DFT results

Within HSE06, a random alloy of LaV0.5Ti0.5O3 [Pnma] is found to have a theoretical electronic band gap of 1.03 eV.
Within HSE06, K2BaSnTe4 [I-42m] is found to have a theoretical electronic band gap of 1.57 eV.
Within HSE06, Zn2Sn [Cmcm] is found to have a theoretical electronic band gap of 0.00 eV.
ZrPd2Sb [P63/mmc, no. 194] (same cell size and shape as ZrNi2Sb) was studied in r2SCAN, where its theoretical electronic band gap equals 0.00 eV.